formula  space group  method  remark  r2SCAN E$_{act}$ for surface dissociation of NH$_{3}$ (gas-phase initial state) [eV]
rhombohedral ScTi$_{2}$N$_{2}$(01$\bar{1}$5) slab  R$\bar{3}$m, No. 166  DFT (r2SCAN)  on (01−15), with the saddle 0.61 eV below the gas  0.00